A15 V3Ir (Pm-3n); rev-vdW-DF2; volume of the unit cell (8 atoms) 107.6 Å³